First-principles data

r2SCAN with spin–orbit coupling run on C₁₆H₁₄CdO₇ in No. 2 finished: valence spin splitting = 0.00 meV, valence spin splitting coefficient α = 0.00 eV Å, conduction spin splitting = 0.00 meV, conduction spin splitting coefficient α = 0.00 eV Å
r2SCAN with spin–orbit coupling run on RbAsBr₄ in No. 63 finished: valence spin splitting = 0.00 meV, valence spin splitting coefficient α = 0.00 eV Å, conduction spin splitting = 0.00 meV, conduction spin splitting coefficient α = 0.00 eV Å
r2SCAN with spin–orbit coupling run on Ca₂LaPaS₆ in No. 146 finished: valence spin splitting = 30 meV, conduction spin splitting = 37 meV, conduction spin splitting coefficient α = 0.15 eV Å
r2SCAN with spin–orbit coupling run on FrCaBiCl₆ in No. 149 finished: valence spin splitting = 15 meV, conduction spin splitting = 200 meV
r2SCAN with spin–orbit coupling run on Y4Si2O7S3 in I41/amd finished: valence spin splitting = 0.00 meV, valence spin splitting coefficient α = 0.00 eV Å, conduction spin splitting = 0.00 meV, conduction spin splitting coefficient α = 0.00 eV Å
r2SCAN with spin–orbit coupling run on Ba₂CaGa₂O₆ in No. 139 finished: valence spin splitting = 0.00 meV, valence spin splitting coefficient α = 0.00 eV Å, conduction spin splitting = 0.00 meV, conduction spin splitting coefficient α = 0.00 eV Å
r2SCAN with spin–orbit coupling run on Li₂SrTiO₄ in No. 152 finished: valence spin splitting = 0.00 meV, conduction spin splitting = 0.00 meV
r2SCAN with spin–orbit coupling run on TlGa(SeO4)2 in C2/m finished: valence spin splitting = 0.00 meV, valence spin splitting coefficient α = 0.00 eV Å, conduction spin splitting = 0.00 meV, conduction spin splitting coefficient α = 0.00 eV Å
r2SCAN with spin–orbit coupling run on C8H16Cl2S2Se in C2/c finished: valence spin splitting = 0.00 meV, valence spin splitting coefficient α = 0.00 eV Å, conduction spin splitting = 0.00 meV, conduction spin splitting coefficient α = 0.00 eV Å
r2SCAN with spin–orbit coupling run on SrTh(BO3)2 in R-3 finished: valence spin splitting = 0.00 meV, valence spin splitting coefficient α = 0.00 eV Å, conduction spin splitting = 0.00 meV, conduction spin splitting coefficient α = 0.00 eV Å
r2SCAN with spin–orbit coupling run on Cs₆ZnBr₈ in No. 148 finished: valence spin splitting = 0.00 meV, valence spin splitting coefficient α = 0.00 eV Å, conduction spin splitting = 0.00 meV, conduction spin splitting coefficient α = 0.00 eV Å
r2SCAN with spin–orbit coupling run on K2BiScSe4 in P2/m finished: valence spin splitting = 0.00 meV, valence spin splitting coefficient α = 0.00 eV Å, conduction spin splitting = 0.00 meV, conduction spin splitting coefficient α = 0.00 eV Å